{"formula": "r-BS", "sg": "R-3m, no. 166", "case": "P incorporated on the S sublattice", "xc": "HSE06", "transition level above valence band (0/-1) [eV]": 0.81, "transition level below conduction band (0/-1) [eV]": 2.14}
{"formula": "rock-salt SrS", "sg": "Fm-3m, no. 225", "case": "F incorporated on the S sublattice", "xc": "DD-RSH-CAM", "transition level above valence band (+1/0) [eV]": 4.22, "transition level below conduction band (+1/0) [eV]": 0.05}